{"formula": "MnP-type TeZr", "xc": "PBE", "conventional cell volume (Z = 4) [Å³]": 198.4, "volume per atom [Å³]": 24.80}
{"formula": "Sn4Hf3ZrS12", "sg": "Pm", "xc": "PET-OMAD-S (machine-learned potential)", "conventional cell volume [Å³]": 458.8, "number of formula units Z": 1, "volume per atom [Å³]": 22.94}